* Sr$_2$MgIn$_2$ (P4/mbm), (100) surface, 11.9 Å thick film: PET-OMat-S (machine-learned potential) surface energy per unit area 0.52 J/m2
* Ca$_2$CoCuN (P4/mmm): r²SCAN + SOC orbital magnetic moment of cobalt with spins along c 0.033 μB, orbital moment of Co for a-axis magnetisation 0.048 μB
* NiFeGaO$_4$ (P4$_1$22): r²SCAN+U energy above the ground-state hull 16 meV per atom, density 5.71 g/cm^3
* ThPt$_2$B$_2$C (I4/mmm): r2SCAN meta-GGA dip position in the reflection spectrum 490 nm, reflectance at the dip minimum 36 %
* Li$_2$NaTaSe$_2$S$_2$ (Fmm2): r²SCAN+SOC harmonic average of the effective mass of holes over crystal directions 1.255 m_0
* C$_{11}$H$_{12}$N$_2$O$_4$S (P$\bar{1}$): r²SCAN+rVV10 shortest C–H bond length 1.08 Å, shortest C–N bond length 1.33 Å, shortest C–C bond length 1.38 Å, shortest C–O bond length 1.38 Å, shortest O–S bond length 1.43 Å
* YPaC$_3$ (P4/mmm): r2SCAN meta-GGA net magnetic moment μ 0.00 μB/atom
* TiZnInGa (Pmmm): r2SCAN meta-GGA second-order elastic constant C$_{11}$ 193 GPa, second-order elastic constant C$_{12}$ 60.4 GPa, second-order elastic constant C$_{13}$ 62.6 GPa, second-order elastic constant C$_{22}$ 192 GPa, second-order elastic constant C$_{23}$ 57.5 GPa, second-order elastic constant C$_{33}$ 191 GPa
* TmTlTe$_2$ (R$\bar{3}$m): HSEsol (remark: not the ground state) highest spin moment of any atom 1.966 μB
* BaCaVO(PO$_4$)$_2$ (P2$_1$/c): HSE06 hybrid DFT maximum absolute site-projected moment within V spheres 0.72 μB
* Co$_2$Pt$_2$O$_7$ (Fd$\bar{3}$m): HSE06 hybrid DFT computed band gap in one spin channel 3.94 eV
* CdSiAs$_2$ (P$\bar{4}$m2), Al$_\text{Si}$, 1/8 substitution: DFT (PBEsol) substitution energy E$_{sub}$ -0.82 eV
* K2CaH3F (Immm), +1% biaxial strain in the (001) plane, other dimensions held: PET-MAD-S 1.6 (machine-learned potential) strain-induced change in total energy 0.857 meV per atom, average of the two in-plane principal stresses (tension taken as positive) 0.693 GPa
* Si$_{24.1}$B$_{8.8}$Al$_{7.2}$O$_{35.3}$N$_{24.6}$ glass: r²SCAN+rVV10 (remark: a learned potential made the glass) optical dielectric constant 2.93, static permittivity ε$_s$ 5.90
* tetragonal Ag2 Mg1 Si1 Te4 (I-42m): r²SCAN+rVV10 phonon cut-off frequency ν$_{max}$ 366 1/cm, highest LO phonon frequency at Γ 366 1/cm, centroid of the phonon DOS 139 1/cm, Θ$_D$ from the first moment of the phonon DOS 266 K, largest gap in the phonon spectrum 84 1/cm, phonon zero-point energy E$_{ZP}$ 25.8 meV per atom
* Li$_2$HfCl$_6$ (P$\bar{3}$1c): r²SCAN+rVV10 m$_e$* (∥ ab) 3.0 m_0, m$_e$*[001] 30 m_0
* ZnGa2Te3S (P1), holes: HSE06 + SOC maximum power factor divided by relaxation time at 300 K with a Seebeck coefficient magnitude of at least 100 μV/K 4.5 ×10¹⁰ W/(m K² s), maximum power factor divided by relaxation time at 600 K with a Seebeck coefficient magnitude of at least 100 μV/K 29 ×10¹⁰ W/(m K² s)
* Rb6OTe2 (P-3m1): r²SCAN+rVV10 hole eff. mass (ab plane) 20 m_0, m*$_h$,∥c 17 m_0
* C10H10BaO8S2 (C2/c): r²SCAN+rVV10 shifted to the HSE06 gap n (λ = 589 nm, E at 5° to c) 1.75, RI at 589 nm (along b) 1.89, refractive index (589 nm, nearly ⊥ bc plane) 1.92
* La$_2$Ni$_4$InP$_3$ (P$\bar{4}$m2): r2SCAN meta-GGA La 5d orbital occupancy per atom 2.3, centroid of the occupied La 5d PDOS (E$_F$ = 0) -3.03 eV, La 4f orbital occupancy per atom 0.2, centroid of the occupied La 4f PDOS (E$_F$ = 0) -1.99 eV, Ni 3d orbital occupancy per atom 8.9, centroid of the occupied Ni 3d PDOS (E$_F$ = 0) -1.96 eV
* Mg$_3$CdZn$_2$O$_6$ (P3m1): sX-LDA computed direct gap E$_g$,dir 1.935 eV
* claudetite (As$_2$O$_3$): r²SCAN+rVV10 ⟨q$_{Bader}$⟩(As) 1.81 e, ⟨q$_{Bader}$⟩(O) -1.21 e
* Mn2Si (P-62m): r²SCAN + SOC spin-only saturation magnetization μ₀M_s 1.78 T
* MnN (Pmmn): r2SCAN meta-GGA DOS at E$_F$ 0.35 per eV per atom